Simulation summary

1. Tm<sub>6</sub>ReO<sub>12</sub> (R-3, No. 148): HSE06 (remark: 4f levels left out) calculated band gap 1.63 eV
2. RbMgMnBr<sub>5</sub> (C2/c, No. 15): HSE06 calculated band gap 4.83 eV
3. Mg<sub>2</sub>MnN<sub>3</sub> (P-1, No. 2): SOGGA11 (remark: doubtful: the gap is so narrow that the bands may be crossed or inverted) calculated band gap 0.04 eV
4. FeRhPt (I4mm): PBEsol (remark: not the ground state) calculated band gap 0.00 eV
5. Sr2In2O5, (100) film, about 14 Å thick (on the ordered crystal's own axes): rev-vdW-DF2 calculated band gap 1.35 eV
6. ordered Mg<sub>0.2</sub>Cd<sub>0.4</sub>Hg<sub>0.4</sub>Te (I-4m2, No. 119), +1% [001] uniaxial strain: r2SCANh calculated band gap 1.05 eV
7. Rb6NiSi2O8 (P-1): HSE06 calculated band gap 4.37 eV
8. BaSrCa2O2Te2 (P3m1), +3.6% biaxial strain in the (0001) plane: mTASK calculated band gap 4.88 eV